## Pd5Ni2Mo in Pbam
r2SCAN results
field gradient Vzz (Mo): 3.63 ×10²¹ V/m²
field gradient's asymmetry (Mo): 0.08
quadrupole coupling size (Mo): 1.93 MHz
highest NQR line (Mo): 0.578 MHz
field gradient Vzz (Ni): -3.76 ×10²¹ V/m²
field gradient's asymmetry (Ni): 0.18

## Cd2GeI6 in R-3m
r²SCAN+rVV10 results
hole mass (in the ab plane): 0.93 m_e

## (100) AgZrHf surface in I4mm, 6.4 Å slab
TM results
remark: doubtful: it includes the strain energy of another functional's geometry
surface energy: 2.16 J/m²

## CoTl3Cl5 in I4/mcm
r²SCAN+U+rVV10 results
Neel temperature: 5.0 K
mean field temperature: 6.5 K
Curie Weiss temperature: -4.4 K
magnon bandwidth: 1.2 meV
fastest magnon speed: 0.65 km/s

## Zr2VAlN in P4/mmm
r2SCAN results
colour CIELAB (L*): 76
colour CIELAB (a*): 4
colour CIELAB (b*): -6
colour CIELAB (C*): 7

## Al2MnV in F-43m, -3% uniaxial deformation along [110], cell otherwise fixed
HSE06 results
computed band gap: 0.26 eV

## Hf3NbCN3 in I4mm
r2SCAN results
volume: 11.6 Å³ per atom

## MnSn2Te2F2 in P-4m2
HSE06 results
net magnetic moment: 0.00 μB per atom

## Nb2CAs MAX phase in P63/mmc
LAK results
lattice constant a: 3.366 Å
lattice constant c: 12.003 Å
expt.: a = 3.31, c = 11.9 Å (MAX phase)

## ZnAlON in Pmc21, temperature: 300, carriers: holes, doping: 19
r2SCAN results
longitudinal modulus, as AMSET was given it: 259 GPa

## HfCu4Al in F-43m
r2SCAN results
bulk modulus: 155 GPa

## Al2SbAs in P4/mmm, -1.2% uniaxial strain along [110]
PBEsol results
remark: doubtful
lowest optical phonon at the zone centre (negative if imaginary): -57.19 cm⁻¹

## ZrY3Cs3S8 in R-3m
r²SCAN+rVV10 results
formation energy: -2.12 eV per atom

## (110) InPd2Ho2 surface in P4/mbm, top layer Pd, then Ho2Pd2
r2SCAN results
work function: 4.02 eV

## PtNiYLa in Amm2
r2SCAN results
states at Fermi level with spin-orbit coupling: 0.69 per eV per atom
cohesive energy with spin-orbit coupling: 5.20 eV/atom

## MgSO4·H2O in C2/c
r²SCAN with spin–orbit coupling results
valence spin splitting: 0.00 meV
valence spin splitting coefficient α: 0.00 eV Å
conduction spin splitting: 0.00 meV
conduction spin splitting coefficient α: 0.00 eV Å